With r2SCAN+rVV10, we obtain for glassy Sn6Ge30As5Te59 (at.%) (remark: a learned potential made the glass) a density ρ of 5.497 g/cm3, a tensile modulus of 24.631 GPa, an average coordination number of 2.795, a mean nearest-neighbour bond distance of 2.718 Å and a ΔE_f of 0.028 eV per atom. With r2SCAN+U, we obtain for popovite (Cu5O2(AsO4)2) a density ρ of 5.13 g/cm3 and an energy relative to the most stable decomposition products of 14 meV per atom. With r2SCAN, we obtain for Zr2O3 (P-4m2) a density ρ of 6.79 g/cm3, an energy of cohesion of 7.36 eV per atom and a total density of states (TDOS) at E_F of 0.133 per eV per atom. Calculations on Y6Fe2In (Immm) with r2SCAN+rVV10 yield a density ρ of 5.37 g/cm3, an energy relative to the most stable decomposition products of 46 meV per atom, an energy of cohesion of 4.42 eV per atom and a total density of states (TDOS) at E_F of 0.74 per eV per atom. With r2SCAN, we obtain for TiV3B8 (P6/mmm) a density ρ of 5.01 g/cm3, an energy relative to the most stable decomposition products of 5 meV per atom, an energy of cohesion of 6.54 eV per atom and a total density of states (TDOS) at E_F of 0.36 per eV per atom. Calculations on Gd3CuO6 (R-3) with r2SCAN+U yield a density ρ of 7.52 g/cm3 and an energy relative to the most stable decomposition products of 106 meV per atom. Calculations on LiMg26Se26I (F-43m) with PBEsol yield a density ρ of 3.29 g/cm3 and an energy relative to the most stable decomposition products of 69 meV per atom. Calculations on glassy Ge45Sb11Te15Se29 (at.%) with r2SCAN+rVV10 (remark: a learned potential made the glass) yield a density ρ of 5.22 g/cm3. Calculations on NiGaO3 (R3) with r2SCAN+U yield a density ρ of 6.24 g/cm3 and an energy relative to the most stable decomposition products of 121 meV per atom. Calculations on HgZnO2 (I-4m2) with r2SCAN+rVV10 yield a density ρ of 7.72 g/cm3, an energy relative to the most stable decomposition products of 144 meV per atom and an energy of cohesion of 2.94 eV per atom. With r2SCAN, we obtain for HfZr4C4 (I4/m) a density ρ of 7.54 g/cm3, an energy relative to the most stable decomposition products of 37 meV per atom, an energy of cohesion of 7.56 eV per atom and a total density of states (TDOS) at E_F of 0.24 per eV per atom. With r2SCAN+U, we obtain for Sr5Cr5O14 (R-3m) a density ρ of 5.07 g/cm3. Calculations on Rb3Fe2GaO6 (P21) with r2SCAN yield a density ρ of 4.46 g/cm3, an energy relative to the most stable decomposition products of 7 meV per atom and an energy of cohesion of 4.48 eV per atom. Calculations on Mg6Ga2O9 (C2/m) (spin-restricted) with r2SCAN yield a density ρ of 4.33 g/cm3 and an energy of cohesion of 5.15 eV per atom. Calculations on NbSe (C2/m) with r2SCAN+rVV10 yield a density ρ of 7.35 g/cm3, an energy relative to the most stable decomposition products of 53 meV per atom, an energy of cohesion of 5.60 eV per atom and a total density of states (TDOS) at E_F of 0.41 per eV per atom. With r2SCAN+U+rVV10, we obtain for CrWO2Cl4 (C2/m) a density ρ of 4.47 g/cm3 and an energy relative to the most stable decomposition products of 66 meV per atom. Calculations on TiTa4N5 (P-62m) with r2SCAN yield a density ρ of 12.46 g/cm3, an energy relative to the most stable decomposition products of 46 meV per atom, an energy of cohesion of 7.47 eV per atom and a total density of states (TDOS) at E_F of 0.14 per eV per atom. Calculations on K2Pd3Ge (R-3m) with r2SCAN-L yield a density ρ of 6.45 g/cm3 and a total density of states (TDOS) at E_F of 0.44 per eV per atom. Calculations on Ag9MgAl7Se16 (P-43n) with r2SCAN+rVV10 yield a density ρ of 5.12 g/cm3, an energy relative to the most stable decomposition products of 77 meV per atom and an energy of cohesion of 3.65 eV per atom. With r2SCAN+rVV10, we obtain for glassy B2O3–Y2O3–Al2O3 (50 mol% B2O3, 32 mol% Y2O3, 18 mol% Al2O3) (remark: a learned potential made the glass) a density ρ of 3.53 g/cm3.